Simulation summary

Co2GaAl (space group P4/mmm) / DFT-r2SCAN / unscreened plasma energy of free electrons: 4.24 eV / least unscreened plasma energy over polarisations: 4.04 eV / lowest plasmon: 19.16 eV / plasmonic quality −ε1/ε2 at 633 nm: 0.02 / sunlight absorbed by an opaque piece: 48 % / daylight through a 10 nm film: 28 %
intermetallic BaAu$_{4}$In$_{2}$ (space group I4/mcm) / DFT-r2SCAN / unscreened plasma energy of free electrons: 5.24 eV / least unscreened plasma energy over polarisations: 4.59 eV / lowest plasmon: 8.96 eV / plasmonic quality −ε1/ε2 at 633 nm: 0.26 / sunlight absorbed by an opaque piece: 37 % / daylight through a 10 nm film: 24 %